Calculated properties

Formula & Space group & Case & Method & Remark & Result \\
\hline
Ba5Ta4O15 & P-3m1 & Ta vacancy, site 2d at 1/3 2/3 0.9, in the growth that favours it most & r2SCAN with HSE06 band edges & further charges may be stable & formation energy with Fermi level at valence band top (charge +1) 4.64 eV; formation energy with Fermi level at valence band top (charge 0) 5.33 eV; formation energy with Fermi level at valence band top (charge -1) 6.77 eV; formation energy with Fermi level at valence band top (charge -2) 8.09 eV; formation energy with Fermi level at valence band top (charge -3) 10.13 eV; formation energy with Fermi level at valence band top (charge -5) 12.39 eV \\
RaFeCl4 & I4122 & - & HSE06 & - & calculated band gap 3.6 eV \\
Mn3Ti5O16 & Cm & - & r2SCAN+U shifted to the HSE06 gap & - & onset of direct absorption at 1 per μm 3.57 eV; calculated onset above band gap 0.13 eV; onset of direct absorption at 10 per μm 3.81 eV; direct absorption at 589 nm 0.00 per μm; efficiency of an ideal solar cell 0.5 μm thick by direct absorption 1.0 % \\
AuCu3-type LuGa$_3$ & - & - & r²SCAN & - & logarithmic mean energy of the phonons that couple in r2SCAN 12.8 meV; London penetration depth without defects in r2SCAN 33 nm; coherence length without defects in r2SCAN 362 nm; spread of the superconducting gap over the Fermi surface in r2SCAN 28 %; product of λ and the phonons' mean square energy in r2SCAN 134 meV² \\
CaHBr & P4/nmm & - & r2SCAN+rVV10 & - & field gradient Vzz (Ca) 1.39 ×10²¹ V/m²; field gradient's asymmetry (Ca) 0.00; quadrupole coupling size (Ca) 1.37 MHz; highest NQR line (Ca) 0.294 MHz; field gradient Vzz (H) -0.007 ×10²¹ V/m²; field gradient's asymmetry (H) 0.00 \\
IrPd$_3$B$_2$ & Pm & - & r²SCAN & - & volume 13 Å³ per atom \\
Y$_2$TeSe$_2$ & Immm & at 300 K & r2SCAN+rVV10 & - & median free path (heat carriers) 20 nm; median speed (heat carriers) 2.1 km/s; median lifetime (heat carriers) 10 ps \\
MoN$_2$ & P$\bar{6}$m2 & at 10 GPa & r²SCAN & - & lowest optical phonon at the zone centre (negative if imaginary) 593.6 cm⁻¹; mean lattice thermal conductivity at 300 K 185.8 W/(m K); lattice thermal conductivity across the c axis at 300 K 171.6 W/(m K); lattice thermal conductivity along the c axis at 300 K 214.2 W/(m K); mean lattice thermal conductivity at 300 K with a single isotope of each element 265.9 W/(m K) \\
B27 FeB & - & at 600 K & r²SCAN & metallic, and in good metals electrons carry most of the heat; the lattice part leaves out scattering by electrons, so may be too high & lattice thermal conductivity within one 100 nm grain (a) 9.5 W/(m K); lattice thermal conductivity within one 100 nm grain (b) 14 W/(m K); lattice thermal conductivity within one 100 nm grain (c) 11 W/(m K) \\
Y$_2$Zn$_2$Al & Immm & - & r²SCAN & - & field gradient Vzz (Al) -0.42 ×10²¹ V/m²; field gradient's asymmetry (Al) 0.39; quadrupole coupling size (Al) 1.50 MHz; highest NQR line (Al) 0.438 MHz \\
Mg3PdCu & Cmcm & - & r²SCAN & - & wavelength (dip in reflectance) 580 nm; reflectance (dip in reflectance) 67 % \\
Li$_4$Dy$_3$YS$_8$ & R$\bar{3}$m & - & r²SCAN & - & energy above hull 0.0 meV/atom; density 4.38 g/cm³ \\